{"formula": "HfTiPd2", "sg": "P4/mmm, no. 123", "xc": "r2SCAN", "zz component of the Hf electric-field-gradient tensor in its principal axis system [×10²¹ V/m²]": -5.34, "asymmetry parameter of the electric field gradient at Hf": 0.19, "Hf NQCC (absolute value) [MHz]": 435, "highest-frequency Hf NQR line [MHz]": 93.0, "zz component of the Ti electric-field-gradient tensor in its principal axis system [×10²¹ V/m²]": 1.69, "asymmetry parameter of the electric field gradient at Ti": 0.31}
{"formula": "AgPtAsS2", "sg": "Cmc21", "xc": "r²SCAN + spin-orbit coupling", "remark": "The undoped crystal's own electrons and holes change the coefficient by 10 μV/K or more up to 10¹⁸ per cm³ at 300 K, up to 10¹⁹ at 600 K and up to 10²⁰ at 900 K, and the second set's often at heavier doping and lower temperature too. Those values, of which some even have their sign reversed, hang on the gap, and on giving electrons and holes the same relaxation time. r2SCAN usually makes a gap too narrow. HSE06 gives these bands a gap of 0.69 eV", "intrinsic thermopower at 300 K [uV/K]": -128, "intrinsic thermopower at 600 K [uV/K]": -102, "intrinsic thermopower at 900 K [uV/K]": -99}
{"formula": "RaMg2Se3", "sg": "Immm, no. 71", "xc": "r²SCAN+rVV10 shifted to the HSE06 gap", "photon energy at which the direct absorption coefficient reaches 1 μm⁻¹ [eV]": 3.13, "calculated absorption onset energy minus bandgap [eV]": 0.48, "photon energy at which the direct absorption coefficient reaches 10 μm⁻¹ [eV]": 3.76, "α_direct at λ = 589 nm [per μm]": 0.00, "limiting efficiency of a 0.5-micrometre-thick solar cell based on the direct absorption spectrum [%]": 3.4}
{"formula": "Hf10Si7", "sg": "P-31m, no. 162", "xc": "r2SCAN", "avg. Im ε_inter for λ from 800 to 2500 nm": 35}
{"formula": "beta-C2H2O4", "case": "under an applied pressure of 2 GPa", "xc": "r²SCAN+D3(BJ)", "min. optical phonon freq. at Γ (imag. as negative) [1/cm]": 96.32}
{"formula": "Al2WO6", "sg": "P42/mnm, no. 136", "case": "vanadium on the W site, 1 of 4 replaced", "xc": "PBEsol", "calculated largest energy gap near the Fermi level [eV]": 1.189, "calculated ε(lowest unoccupied) − ε(highest occupied) [eV]": 0.000}
{"formula": "CsSb(PO4)2", "sg": "P-3, no. 147", "xc": "r2SCAN", "total (electronic + ionic) dielectric constant": 6.4}
{"formula": "CsY2TlS4", "sg": "P-6m2, no. 187", "xc": "WC", "formation energy from the elements [eV/atom]": -1.90}
{"formula": "Ir3Si5", "sg": "P21/c, no. 14", "case": "In(Si), 4e site at (0.45, 0.22, 0.31), most favorable growth conditions for the defect", "xc": "r²SCAN with HSE06 band edges", "formation energy at the VBM for charge state 0 [eV]": 1.33, "formation energy at the VBM for charge state -1 [eV]": 1.35}
{"formula": "LiNbO3-type ZnSnO3", "sg": "R3c, no. 161", "case": "V(Zn)", "xc": "r²SCAN with HSE06 band edges", "remark": "further charges may be stable", "charge-state transition level (3+/2+) referenced to the VBM [eV]": 0.53, "charge-state transition level (3+/2+) under the CBM [eV]": 2.61, "charge-state transition level (2+/1-) referenced to the VBM [eV]": 1.03, "charge-state transition level (2+/1-) under the CBM [eV]": 2.11, "charge-state transition level (1-/2-) referenced to the VBM [eV]": 1.37, "charge-state transition level (1-/2-) under the CBM [eV]": 1.77}
{"formula": "Rh2SnAs", "sg": "P21/m, no. 11", "xc": "r2SCAN", "interband ε2 at 0.5 eV": 16, "interband ε2 at 0.75 eV": 27, "interband ε2 at 1 eV": 25, "interband ε2 at 1.25 eV": 27, "interband ε2 at 1.5 eV": 25, "interband ε2 at 2 eV": 22}
{"formula": "BaRhIrSi2", "sg": "I-4m2, no. 119", "xc": "r2SCAN", "B0 [GPa]": 80}
{"formula": "SbSiTe3", "sg": "R-3, no. 148", "xc": "PBEsol", "mass per unit volume [g/cm³]": 5.66, "energy above the lowest-energy combination of other phases [meV atom⁻¹]": -27}
{"formula": "CaYMn4Ge4", "sg": "P4/mmm", "xc": "r2SCAN", "B0 [GPa]": 74}
{"formula": "Pd3Ag4Au4", "sg": "Immm, no. 71", "xc": "r2SCAN", "formation energy from the elements [eV/atom]": -0.11}
{"formula": "LaCo2C2", "sg": "I4/mmm, no. 139", "xc": "r2SCAN", "average Bader volume of La [Å^3]": 19.4, "average Bader volume of Co [Å^3]": 9.3, "average Bader volume of C [Å^3]": 11.2}
{"formula": "cubic HfO2(110) with a spinel ZnAl2S4(110) overlayer", "xc": "r²SCAN+rVV10", "interfacial work of separation [J/m^2]": 1.28, "shortest nearest-neighbor distance across the interface [Å]": 1.72, "interfacial dipole shift [eV]": 2.17}
{"formula": "VPdNi2Ge2", "sg": "P4mm, no. 99", "case": "under an applied pressure of 15 GPa", "xc": "r²SCAN+SOC", "calculated electronic band gap [eV]": 0.00}
{"formula": "CaAg2NpCl8", "sg": "P2/m, no. 10", "xc": "HSE06", "calculated minimum direct band gap [eV]": 2.13}
{"formula": "Hf3Pd4In", "sg": "P4/mmm, no. 123", "xc": "r2SCAN", "average Bader volume of Hf [Å^3]": 13.9, "average Bader volume of Pd [Å^3]": 21.0, "average Bader volume of In [Å^3]": 18.5}
{"formula": "cubic BaF2(110) with a trigonal SiO2(01-11) overlayer", "xc": "r²SCAN+rVV10", "shortest nearest-neighbor distance across the interface [Å]": 1.61}
{"formula": "Co(PF6)2", "sg": "P-1, no. 2", "xc": "r²SCAN+U+rVV10", "remark": "without LO-TO splitting", "highest phonon wavenumber at q = 0 (without LO–TO splitting) [1/cm]": 942}
{"formula": "C12H8N2O4S2", "sg": "C2/c", "xc": "r²SCAN+rVV10", "N 2p PDOS per atom integrated over occupied states": 1.9, "band center ε_2p − E_VBM of occupied N states [eV]": -7.80, "S 3p PDOS per atom integrated over occupied states": 3.8, "band center ε_3p − E_VBM of occupied S states [eV]": -2.80}
{"formula": "Sn3Bi2", "sg": "Immm, no. 71", "xc": "r²SCAN+rVV10", "Sn 5s PDOS per atom integrated over occupied states": 1.7, "Sn 5s-band center vs. EF (occupied states) [eV]": -6.65, "Sn 5p PDOS per atom integrated over occupied states": 2.3, "Sn 5p-band center vs. EF (occupied states) [eV]": -3.15, "Bi 6s PDOS per atom integrated over occupied states": 1.8, "Bi 6s-band center vs. EF (occupied states) [eV]": -10.74}